Calculated properties

melt-quenched amorphous Ti56Zr32Al12; DFT (r2SCAN) (remark: a learned potential made the glass; some cells are partly ordered; this method failed its lab check); total thermal conductivity (100 K): 1.87 W/(m K); total thermal conductivity (150 K): 2.63 W/(m K); total thermal conductivity (200 K): 3.36 W/(m K); total thermal conductivity (250 K): 4.09 W/(m K); total thermal conductivity (400 K): 6.28 W/(m K); total thermal conductivity (500 K): 7.76 W/(m K)
Ni2Ga3 (space group P-3m1, no. 164); r2SCAN with the coupling to phonons; Sommerfeld coefficient γ in r2SCAN, with any correction for spin-orbit coupling: 3.72 mJ/(mol K²)
Ni3PdPt2O9 (space group P-3, no. 147); r2SCAN+U; net magnetic moment: 0.0 μB per atom
YPt3P (space group P4mm, no. 99), -3% equibiaxial strain in (001); hybrid DFT (HSE06) (remark: without LO-TO splitting); highest zone-center phonon frequency: 460 cm⁻¹
mitrofanovite Pt3Te4 (space group R-3m, no. 166); vdW-DF-cx; formation energy: -0.4 eV per atom
Ca3Al2Si2 (space group Immm, no. 71); DFT (r2SCAN); rms displacement at 298 K (Ca, a): 0.101 Å; rms displacement at 298 K (Ca, b): 0.101 Å; rms displacement at 298 K (Ca, c): 0.104 Å; rms displacement at 298 K (Al, a): 0.086 Å; rms displacement at 298 K (Al, b): 0.118 Å; rms displacement at 298 K (Al, c): 0.082 Å
InGa6P5As2 (space group R3m, no. 160), under uniaxial strain of -0.75% in the [11-20] direction; hybrid DFT (HSE06); calculated band gap: 1.3 eV
Y3RhSe2 (space group Immm, no. 71); DFT (r2SCAN); log moment slope with log volume: 1.10; hydrostatic bulk modulus: 75.7 GPa
orthorhombic LiMgN, for T = 300 K; DFT (r2SCAN); frequency below which heat is carried (50%): 127 cm-1; frequency below which heat is carried (90%): 303 cm-1
YbGa4 (space group C2/m, no. 12); DFT (r2SCAN); reflectance (450 nm): 61 %; reflectance (550 nm): 59 %; reflectance (633 nm): 58 %; reflectance (650 nm): 58 %
La3Cu8Zn (space group P3m1, no. 156); DFT (r2SCAN); states at the Fermi level: 0.60 per eV per atom
K2TcI2Cl4 (space group C2/m); r2SCAN+rVV10 shifted to the HSE06 gap; calculated onset above band gap: 0.14 eV; onset of direct absorption at 10 per μm: 2.71 eV; direct absorption at 589 nm: 0.00 per μm; efficiency of an ideal solar cell 0.5 μm thick by direct absorption: 9.1 %
LaMg3 (space group Fm-3m, no. 225); DFT (r2SCAN); bulk modulus: 38 GPa
PtAl5 (space group P-3m1, no. 164), cell parameters taken from NiAl5; DFT-PBEsol; bulk modulus: 139 GPa
ScMgRuPd (space group P4mm); DFT (r2SCAN); quadrupole coupling size (Mg): 0.918 MHz; highest NQR line (Mg): 0.276 MHz; field gradient Vzz (Ru): 4.75 ×10²¹ V/m²; field gradient's asymmetry (Ru): 0.00; quadrupole coupling size (Ru): 52.8 MHz; highest NQR line (Ru): 15.8 MHz
Ni3Sn4(001)/tetragonal HfO2(100) stack; r2SCAN+rVV10; shortest distance across: 2.03 Å; interface dipole: 0.96 eV
In3Al2P4As (space group Imm2, no. 44); PET-OMAD-S (machine-learned potential) (remark: without LO-TO splitting); highest zone-center phonon frequency: 417 cm⁻¹
Cd2ZnSe2Te (space group P3m1, no. 156); DFT-PBEsol; extinction coefficient at 193 nm: 2.119
Na4Li5(BO3)3 (space group C2/c, no. 15); DFT (r2SCAN); electron density of states mass: 0.60 m_e; effective density of conduction states at 300 K: 1.2e+19 per cm³; distance to the next conduction band: 1.28 eV; hole mass: 13 m_e; hole density of states mass: 14 m_e; effective density of valence states at 300 K: 1.2e+21 per cm³
CsRb2PdF5 (space group P4/mbm, no. 127); DFT (r2SCAN); rms displacement along one axis at 298 K (Cs): 0.161 Å; rms displacement along one axis at 298 K (Rb): 0.130 Å; rms displacement along one axis at 298 K (Pd): 0.112 Å; rms displacement along one axis at 298 K (F): 0.167 Å
Na5H29I2O24 (space group P-1, no. 2), (101)-oriented surface, terminated by 3 H over H, from the bulk band edges; hybrid DFT (HSE06); surface ionization energy: 7.1 eV
Cs2K3AuP2 (space group P6_3/mmc, no. 194); r2SCAN+rVV10; electron mass (in the ab plane): 0.38 m_e; electron mass (along c): 0.40 m_e
K2Mn3Cl8 (space group R-3m, no. 166); r2SCAN+U+rVV10; formation energy: -1.8 eV per atom
La3Sb2Te (space group P-3m1, no. 164); DFT (r2SCAN); density of states within about 0.2 eV of the Fermi level: 0.368 states/eV per atom; Drude plasma energy (mean over directions): 3.305 eV; Drude plasma energy (in the basal plane): 3.383 eV; Drude plasma energy (along c): 3.143 eV; resistivity times mean free path, ρλ (mean over directions): 28.75 10⁻¹⁶ Ω m²; resistivity times mean free path, ρλ (in the basal plane): 27.61 10⁻¹⁶ Ω m²